First-principles data

trigonal MoHfS3Te [P3m1], -0.8% isotropic strain within the (0001) plane; PBEsol+DMFT; Sommerfeld coefficient γ: 4.896 mJ/(mol K²)
4H-barium ruthenium trioxide (BaRuO3) [P6_3/mmc]; r²SCAN; phonon entropy at 50 K: 11.5 J/(mol K); phonon entropy at 100 K: 35.5 J/(mol K); phonon entropy at 200 K: 82.5 J/(mol K); phonon entropy at 298 K: 120.5 J/(mol K); phonon entropy at 600 K: 198.5 J/(mol K); phonon entropy at 1000 K: 260.0 J/(mol K)
tetragonal PbMoHf2 [P4/mmm]; PBEsol+DMFT; Sommerfeld coefficient γ: 4.420 mJ/(mol K²)
monoclinic BiTeSe [C2/m]; r2SCAN+rVV10; phonon entropy at 50 K: 30.9 J/(mol K); phonon entropy at 100 K: 67.8 J/(mol K); phonon entropy at 200 K: 114.6 J/(mol K); phonon entropy at 298 K: 143.4 J/(mol K); phonon entropy at 600 K: 195.0 J/(mol K); phonon entropy at 1000 K: 233.1 J/(mol K)
monoclinic Sn2Au3Pd2 [C2/m]; r²SCAN; E above hull: 103 meV atom⁻¹; E_coh per atom: 3.75 eV per atom; N(EF): 0.31 per eV per atom; bare linear specific-heat coefficient γb: 5.11 mJ/(mol K²); density ρ: 13.54 g/cc; formation enthalpy with spin-orbit coupling: -0.181 eV per atom
trigonal VNbZr2N4 [P3m1]; PBEsol+DMFT; Sommerfeld coefficient γ: 12.104 mJ/(mol K²)
orthorhombic PdCaGe [Pnma]; r²SCAN; E above hull: 27 meV atom⁻¹; E_coh per atom: 4.16 eV per atom; N(EF): 0.48 per eV per atom; bare linear specific-heat coefficient γb: 3.42 mJ/(mol K²); density ρ: 6.12 g/cc
triclinic MoV2Se6 [P-1], C2/m-ordered; PBEsol+DMFT; Sommerfeld coefficient γ: 8.820 mJ/(mol K²)
orthorhombic Pd3NaH2 [Cmmm]; PBEsol, harmonic; ω_upper/ω_lower for the first phonon band gap (PBEsol, 1 if none): 1.23; ZPE (PBEsol): 55.7 meV atom⁻¹; S_vib (298 K, PBEsol): 160.2 J/(mol K)
BaCoNiP2 [I-4m2], (100) surface, 3.8 Å film; PBEsol+DMFT; Sommerfeld coefficient γ: 17.015 mJ/(mol K²)
triclinic AgRb2AsS4 [P-1]; r2SCAN, harmonic; first phonon band gap edge ratio from r2SCAN (upper/lower, 1 when there is no gap): 1.21; r2SCAN zero-point vibrational energy: 29.7 meV atom⁻¹; S_vib(298 K, r2SCAN): 323.2 J/(mol K)
orthorhombic Sn2Al2Ba [Pnma]; r²SCAN; E above hull: 33 meV atom⁻¹; E_coh per atom: 3.53 eV per atom; N(EF): 0.14 per eV per atom; bare linear specific-heat coefficient γb: 1.70 mJ/(mol K²); density ρ: 4.89 g/cc; formation enthalpy with spin-orbit coupling: -0.386 eV per atom
Co3Ga2Ge2 [C2/m]; PBEsol+DMFT; Sommerfeld coefficient γ: 9.135 mJ/(mol K²)
monoclinic Bi3Pt2Te [P2_1]; r2SCAN+rVV10; E above hull: 9 meV atom⁻¹; E_coh per atom: 4.04 eV per atom; N(EF): 0.43 per eV per atom; bare linear specific-heat coefficient γb: 6.06 mJ/(mol K²); density ρ: 12.59 g/cc; formation enthalpy with spin-orbit coupling: -0.242 eV per atom
monoclinic HfYLa2As4 [P2/m]; r2SCAN+rVV10; E above hull: 20 meV atom⁻¹; E_coh per atom: 5.62 eV per atom; N(EF): 0.23 per eV per atom; bare linear specific-heat coefficient γb: 4.40 mJ/(mol K²); density ρ: 6.98 g/cc; formation enthalpy with spin-orbit coupling: -1.649 eV per atom
orthorhombic IrRuO4(010) slab [Cmmm], slab thickness = 6.3 Å; PBEsol+DMFT; Sommerfeld coefficient γ: 14.454 mJ/(mol K²)